First-principles data

- WTiO4 (tungsten titanium oxide) in Imm2, #44: HSE12 volume of the unit cell (Z = 2) 186.6 Å³
- CuZnGe (copper zinc germanide) in F-43m, #216: r2SCAN meta-GGA cell volume 186.4 Å³, number of formula units Z 4
- Sc5SiS5 in C2/m: r2SCAN+D3(BJ) cell volume (22 atoms) 427.1 Å³, volume per atom 19.41 Å³
- Sn7S2Se2Te3 in C2/m: GGA-PBEsol cell volume (28 atoms) 769.3 Å³, volume per atom 27.47 Å³
- Zn5S3Te2 in R3m, #160: r2SCAN meta-GGA unit cell volume (hexagonal axes, 30 atoms) 690.4 Å³
- La3GdO6 in P3m1: MACE-MPA-0 (machine-learned potential) cell volume V 160.1 Å³, number of formula units Z 1, volume per atom 16.01 Å³
- PaFeSi2 in Pnma: r2SCAN meta-GGA unit cell volume 257.3 Å³, number of formula units Z 4
- Sr2YScPt4Zn2 in C222, #21: DFT-LDA volume of the unit cell 417.6 Å³, number of atoms in the cell 20
- MnFeSb (manganese iron antimonide) in P4/nmm, #129: r2SCAN+rVV10 volume of the conventional unit cell 103.6 Å³, number of atoms in the cell 6
- SrCuBiTe (strontium copper bismuth telluride) in P4/nmm, #129: GGA-PBE cell volume 225.7 Å³, number of formula units Z 2, volume per atom 28.21 Å³
- HfPt in P4/nmm: HSE06 hybrid DFT unit cell volume 75.93 Å³, number of atoms in the cell 4, volume per atom 18.98 Å³
- CaTa2O4 (calcium tantalum oxide) in P-6m2, #187: r2SCAN meta-GGA unit cell volume (14 atoms) 175.3 Å³
- KBe2F5 (potassium beryllium fluoride) in P31m, #157: r2SCAN+rVV10 unit-cell volume 95.04 Å³, number of formula units Z 1, volume per atom 11.88 Å³
- ScZr2S (scandium zirconium sulfide) in P4_2/n, #86: r2SCAN meta-GGA volume of the unit cell 617.0 Å³, number of formula units Z 8
- K3Na2InO4 (potassium sodium indium oxide) in P2_1/c, #14: r2SCAN meta-GGA volume of the unit cell 706.0 Å³, number of atoms in the cell 40
- Hf2PS2 in P6_3/mmc, #194: r2SCAN+rVV10 unit cell volume (Z = 2) 206.9 Å³, volume per atom 20.69 Å³
- NbAs (niobium arsenide) in I4_1md, #109: MACE-MPA-0 (machine-learned potential) cell volume V 139.6 Å³, number of formula units Z 4
- TiCu2Al in Fm-3m: r2SCAN meta-GGA unit cell volume 213.9 Å³, number of atoms in the cell 16
- La2Mn2FeGe5 (lanthanum manganese iron germanide) in P4mm, #99: r2SCAN meta-GGA unit cell volume 198.5 Å³, number of formula units Z 1
- Zr4InGe7 in Pmm2: r2SCAN meta-GGA cell volume V (Z = 1) 224.8 Å³
- ω-Ti: vdW-DF-cx unit-cell volume 49.83 Å³, number of atoms in the cell 3
- MoSi2 in P4/mmm: r2SCAN meta-GGA unit cell volume (Z = 1) 47.44 Å³
- In4CN3 in Pm-3m, #221: SCAN unit cell volume 102.9 Å³, number of atoms in the cell 8
- Ru2RhNiAl4 intermetallic in R-3m, #166: PW91 conventional cell volume (hexagonal axes) 316.4 Å³, number of atoms in the cell 24
- Th6RuSn2 in P-62m: r2SCAN meta-GGA unit cell volume (Z = 1) 261.9 Å³, volume per atom 29.10 Å³
- anatase HfO2 in I4_1/amd, #141: GGA-PBE volume of the conventional unit cell (Z = 4) 167.4 Å³, volume per atom 13.95 Å³
- YSc2AlN4 (yttrium scandium aluminum nitride) in I-4m2, #119: PET-OMAD-S (machine-learned potential) cell volume V 183.2 Å³, number of atoms in the cell 16
- Ba4Hf3TiO11 (barium hafnium titanium oxide) in P4mm, #99: MACE-MPA-0 (machine-learned potential) unit cell volume 292.9 Å³, number of formula units Z 1
- BaCaTi2O6 (barium calcium titanium oxide) in P4/mmm, #123: GGA-PBEsol conventional cell volume (10 atoms) 119.6 Å³
- fergusonite LuNbO4 in C2/c, #15: GGA-PBEsol volume of the unit cell 280.7 Å³, number of formula units Z 4
- Li6Tc4O17 (lithium technetium oxide) in R-3, #148: r2SCAN meta-GGA conventional cell volume (hexagonal axes) 1230 Å³, number of atoms in the cell 81
- In2Te (indium telluride) in P4/nmm, #129: r2SCAN+rVV10 volume of the unit cell (6 atoms) 175.0 Å³, volume per atom 29.16 Å³